With r²SCAN, we obtain for KTaB₂O₆ (Pmc2₁) a ρ of 4.17 g/cm3 and a cohesive energy Ec of 6.59 eV/atom.

Calculations on RbBaTeCl (R3m) with r²SCAN yield a ρ of 3.88 g/cm3, a formation energy with respect to competing phases of 86 meV/atom and a cohesive energy Ec of 3.67 eV/atom.